| Compound | Space group | Functional | Result |
|---|---|---|---|
| WMoCSi | #25 | DFT (LDA) | cell volume (Z = 1) 49.80 Å³ |
| Ge5Si | #119 | PET-OMAD-S (machine-learned potential) | cell volume (Z = 2) 266.8 Å³ |
| α-GeTe | R3m | DFT-PBEsol | cell volume (hexagonal axes, 6 atoms) 156.9 Å³ |
| Ge2SiN4 | #160 | PET-OMAD-S (machine-learned potential) | cell volume (hexagonal axes) 393.9 Å³; number of formula units Z 6; volume per atom 9.378 Å³ |
| NiAs-type scandium monotelluride | #194 | DFT-PBEsol | cell volume 97.76 Å³; number of atoms in the cell 4; volume per atom 24.44 Å³ |
| LiCu3Fe4O12 | #204 | DFT-r2SCAN | cell volume (40 atoms) 366.0 Å³; volume per atom 9.150 Å³ |
| Pb3SiGe4 | R3m | DFT-r2SCAN | cell volume (hexagonal axes, Z = 3) 674.2 Å³; volume per atom 28.09 Å³ |
| ZrNb5Sn2 | #115 | DFT-PBE | cell volume 154.8 Å³; number of atoms in the cell 8 |
| Y4PtS2 | #166 | r2SCAN+rVV10 | cell volume (hexagonal axes) 505.7 Å³; number of formula units Z 3; volume per atom 24.08 Å³ |
| SnI2Cl6 | P-1 | r2SCAN+rVV10 | cell volume 275.6 Å³; number of formula units Z 1 |
| Ta3SnS6 | #193 | CHGNet 0.3.0 (machine-learned potential) | cell volume 426.8 Å³; number of atoms in the cell 20 |
| LaLuB2O6 | #14 | DFT-r2SCAN | cell volume (Z = 6) 690.0 Å³; volume per atom 11.50 Å³ |